Calculated properties

Calculations on bct Sn (I4/mmm) with PBEsol yield a unit-cell volume of 52.20 Å³ and a number of atoms in the cell of 2. Calculations on wurtzite ZnTe (P63mc) with r²SCAN yield a unit-cell volume (Z = 2) of 114.3 Å³. Calculations on trigonal In2B5AlN8 (P3m1) with PBE yield a unit-cell volume (16 atoms) of 139.6 Å³. With r2SCAN+U, we obtain for monoclinic Fe2OCl4 (C2/m) a unit-cell volume (Z = 2) of 352.2 Å³ and a volume per atom of 25.16 Å³. Calculations on rhombohedral NbFr2Te3O12 (R-3m) with r²SCAN yield a unit-cell volume (hexagonal axes) of 841.3 Å³ and a number of formula units Z of 3. Calculations on orthorhombic MoNb (Cmmm) with PBEsol yield a unit-cell volume (Z = 2) of 65.12 Å³ and a volume per atom of 16.28 Å³. With PBEsol, we obtain for cubic InCuIrHf (F-43m) a unit-cell volume (16 atoms) of 262.8 Å³. Calculations on tetragonal VRh2Ge (I4/mmm) with r²SCAN yield a unit-cell volume of 109.4 Å³ and a number of atoms in the cell of 8. Calculations on tetragonal InMo2Ti (P4mm) with r²SCAN yield a unit-cell volume of 68.12 Å³ and a number of formula units Z of 1. With BLYP, we obtain for zinc-blende ZnO a unit-cell volume (8 atoms) of 101.4 Å³. With PBE, we obtain for rhombohedral TiZrCS (R3m) a unit-cell volume (hexagonal axes) of 170.7 Å³ and a number of atoms in the cell of 12. With PBE, we obtain for awaruite (FeNi3) a unit-cell volume of 44.41 Å³ and a number of atoms in the cell of 4. Calculations on monoclinic HfSe2Br2 (C2/m) with PET-OMAD-S+D3(BJ) (machine-learned potential) yield a unit-cell volume (Z = 4) of 488.4 Å³. Calculations on hexagonal Zr2CBi (P6_3/mmc) with r²SCAN yield a unit-cell volume of 150.5 Å³, a number of formula units Z of 2 and a volume per atom of 18.81 Å³. With r²SCAN, we obtain for LaAuZnAs2 (P3m1) a unit-cell volume (Z = 1) of 114.0 Å³. With PBE, we obtain for monoclinic BAl2N3 (Cm) a unit-cell volume (Z = 4) of 215.8 Å³.